Computed values

r²SCAN gives Sm2Dy3Ga4 (No. 14) a crystallographic density D_x of 7.80 g/cc, a decomposition energy (negative if stable) of -4 meV per atom and a N(E_F) of 0.67 per eV per atom.

r²SCAN predicts that Rh5AuGa4 (No. 123) has a crystallographic density D_x of 11.76 g/cc, a decomposition energy (negative if stable) of -9 meV per atom, an atomization energy per atom of 4.79 eV/atom and a N(E_F) of 0.29 per eV per atom.